Q: What does hybrid DFT (HSE06) give for Ca$_2$GeSiN$_4$ (Cm, no. 8)?
A: The computed direct band gap is 3.67 eV and the theoretical density is 3.93 g/cm^3.

Q: What does r²SCAN+rVV10 give for NaLi(N$_3$)$_2$ (P-1, no. 2)?
A: The net magnetic moment μ is 0.00 μB per atom.

Task: estimate the r²SCAN, for the best-conducting or the mean polarisation result for BaCuSi (P2$_1$3, no. 198) (remark: above a zero of ε1 at 0.20 eV that is too damped to count).
Answer: first plasmon energy E$_p$ (best-conducting or mean polarisation) 0.96 eV

Q: What does DFT (r2SCAN) give for GeO2 (Cmc21)?
A: The net magnetic moment μ is 0.00 μB per atom.

Task: estimate the PET-MAD-S 1.6 (machine-learned potential) result for Sr$_2$PBr (R-3m, no. 166).
Answer: lowest zone-center optical phonon frequency (negative if imaginary) 69.69 cm⁻¹, lattice thermal conductivity (κ$_{xx}$ + κ$_{yy}$ + κ$_{zz}$)/3 at 300 K 1.707 W/mK, lattice contribution to the thermal conductivity normal to the c axis at 300 K 1.943 W/mK, c-axis κ$_{lat}$ at 300 K 1.236 W/mK and mean phonon thermal conductivity κ$_{ph}$ at 300 K, excluding phonon-isotope scattering 1.717 W/mK

Task: estimate the DFT (r2SCAN) result for VB$_2$PO$_8$ (P-4, no. 81).
Answer: theoretical density 2.72 g/cm^3, energy above the convex hull of competing phases 24 meV per atom and energy of cohesion 6.06 eV per atom

Task: estimate the DFT-LDA result for Al$_2$BP$_3$ (I-4m2, no. 119) (-1% uniaxial strain parallel to [100]).
Answer: electron band mass 0.32 m_e

Task: estimate the r²SCAN+rVV10 result for Cs$_2$NaNiO$_4$ (P2$_1$/m, no. 11).
Answer: net magnetic moment μ 0.00 μB per atom

Task: estimate the PBEsol+DMFT at 600 K with a fixed double counting, paramagnetic result for Heusler Co2TiSn (Fm-3m) (double counting: fixed, kelvin: 600).
Answer: DMFT bandgap E$_g$ in the PM phase 0.0 eV, mass renormalisation factor within DMFT 2.1, Sommerfeld coefficient γ per formula unit from DMFT 26.3 mJ/(mol K²), DMFT long-time local moment along one axis in the paramagnetic state, maximum over sites 0.6 Bohr magnetons and largest instantaneous local magnetic moment along one axis from DMFT 1.59 Bohr magnetons

Task: estimate the DFT (r2SCAN) result for a sheet of r-BN (R3m) (1 layer).
Answer: VBM depth below vacuum 6.05 eV

Q: What does DFT (PBEsol) give for NbO (niobium(II) oxide) (Pm-3m, no. 221)?
A: The Poisson's ratio ν$_H$ in the Hill approximation is 0.245, the longitudinal wave velocity of the polycrystalline aggregate is 8.072 km/s, the transverse elastic wave velocity in the polycrystal is 4.689 km/s and the θ$_D$^el is 671.9 K.
Measurements on it find a Debye temperature of 657 K (ordered defect NaCl, calorimetric, extrapolated to 0 K).

Task: estimate the PBEsol+DMFT at 600 K result for CoVO$_3$ (P-1, no. 2) (double counting: following, kelvin: 600).
Answer: share of the density of states projected onto magnetic ions at the poorer gap edge in dynamical mean-field theory (0 if there is no gap or a wide band sets it) 0.0 %